First-principles data

B1 Nb1 O4 [No. 141]
functional: r2SCAN meta-GGA
per-axis rms displacement of Nb atoms from equilibrium at 0 K: 0.028 Å
per-axis rms displacement of B atoms from equilibrium at 0 K: 0.048 Å
per-axis rms displacement of O atoms from equilibrium at 0 K: 0.049 Å

Ca2 In2 S5 [No. 164]
functional: r2SCAN+rVV10
per-axis rms displacement of Ca atoms from equilibrium at 0 K: 0.052 Å
per-axis rms displacement of In atoms from equilibrium at 0 K: 0.042 Å
per-axis rms displacement of S atoms from equilibrium at 0 K: 0.054 Å

Cu1 La3 Se7 Sn1 [No. 173]
functional: r2SCAN+rVV10
per-axis rms displacement of La atoms from equilibrium at 0 K: 0.038 Å
per-axis rms displacement of Cu atoms from equilibrium at 0 K: 0.053 Å
per-axis rms displacement of Sn atoms from equilibrium at 0 K: 0.038 Å
per-axis rms displacement of Se atoms from equilibrium at 0 K: 0.044 Å

α-lead dioxide [No. 60]
functional: r2SCAN meta-GGA
per-axis rms displacement of Pb atoms from equilibrium at 0 K: 0.029 Å
per-axis rms displacement of O atoms from equilibrium at 0 K: 0.060 Å

Ba1 In2 Rh1 [No. 63]
functional: r2SCAN meta-GGA
per-axis rms displacement of Ba atoms from equilibrium at 0 K: 0.042 Å
per-axis rms displacement of Rh atoms from equilibrium at 0 K: 0.042 Å
per-axis rms displacement of In atoms from equilibrium at 0 K: 0.041 Å

Ba1 Mo1 O6 Se1 [No. 14]
functional: r2SCAN meta-GGA
per-axis rms displacement of Ba atoms from equilibrium at 0 K: 0.041 Å
per-axis rms displacement of Mo atoms from equilibrium at 0 K: 0.036 Å
per-axis rms displacement of Se atoms from equilibrium at 0 K: 0.039 Å
per-axis rms displacement of O atoms from equilibrium at 0 K: 0.064 Å

GeS2 [P42/nmc]
functional: r2SCAN+rVV10
per-axis rms displacement of Ge atoms from equilibrium at 0 K: 0.043 Å
per-axis rms displacement of S atoms from equilibrium at 0 K: 0.054 Å

Mg2HfO4 [Fd-3m]
functional: r2SCAN meta-GGA
per-axis rms displacement of Mg atoms from equilibrium at 0 K: 0.049 Å
per-axis rms displacement of Hf atoms from equilibrium at 0 K: 0.028 Å
per-axis rms displacement of O atoms from equilibrium at 0 K: 0.053 Å

Al4 C6 Zr3 [No. 166]
functional: r2SCAN meta-GGA
per-axis rms displacement of Zr atoms from equilibrium at 0 K: 0.031 Å
per-axis rms displacement of Al atoms from equilibrium at 0 K: 0.045 Å
per-axis rms displacement of C atoms from equilibrium at 0 K: 0.052 Å

Na2 O7 Te1 U1 [No. 40]
functional: r2SCAN meta-GGA
per-axis rms displacement of Na atoms from equilibrium at 0 K: 0.073 Å
per-axis rms displacement of U atoms from equilibrium at 0 K: 0.027 Å
per-axis rms displacement of Te atoms from equilibrium at 0 K: 0.028 Å
per-axis rms displacement of O atoms from equilibrium at 0 K: 0.060 Å

O10 P2 Sn5 [No. 2]
functional: r2SCAN meta-GGA
per-axis rms displacement of Sn atoms from equilibrium at 0 K: 0.043 Å
per-axis rms displacement of P atoms from equilibrium at 0 K: 0.045 Å
per-axis rms displacement of O atoms from equilibrium at 0 K: 0.065 Å

Na3SmBr6 [R-3]
functional: r2SCAN+rVV10
per-axis rms displacement of Na atoms from equilibrium at 0 K: 0.077 Å
per-axis rms displacement of Sm atoms from equilibrium at 0 K: 0.041 Å
per-axis rms displacement of Br atoms from equilibrium at 0 K: 0.057 Å